Formula, Symmetry, System, Theory, Remark, Result
orthorhombic La₂MoTe₃O₁₂, "Pnma, No. 62", -, r²SCAN, -, distance between the nearest molybdenum and oxygen atoms 1.74 angstrom; distance between the nearest tellurium and oxygen atoms 1.86 angstrom; distance between the nearest lanthanum and oxygen atoms 2.45 angstrom
monoclinic SnC₆P₂H₁₈Cl₄, "P2₁/c, No. 14", (10-1)-oriented surface, r²SCAN, -, surface energy 0.06 J/m2
monoclinic K₄W₃Mo₃O₂₀, "P2₁, No. 4", -, r2SCAN+U+rVV10, -, modulus of rigidity (G) 29 GPa; tensile modulus 68 GPa
ZrMo2O8, P-31c, -, r2SCAN+rVV10, has imaginary modes, lowest phonon frequency ω_min (imaginary shown as negative) -21 cm-1; phonon cut-off frequency ν_max 1022 cm-1
MnFeIr2, I-4m2, -, GGA-PBEsol, doubtful, aggregate compressional wave velocity VP 5.572 km/s; aggregate shear-wave velocity VS 3.268 km/s; θD^el 465.2 K
monoclinic Sr₂AgAl₃, "Cm, No. 8", -, r²SCAN, -, Re εr at 633 nm wavelength 0.38; ε2 at 633 nm 23
orthorhombic Co₅Al₆, "Immm, No. 71", "(001)-oriented surface, outermost layer Co, subsurface CoAl₂", r²SCAN, -, surface energy 2.21 J/m2
C16H12MnN8, C2/c, -, r2SCAN+rVV10, -, average net Bader charge per Mn atom 1.58 e; average net Bader charge per C atom 0.57 e; average net Bader charge per N atom -1.44 e; average net Bader charge per H atom 0.07 e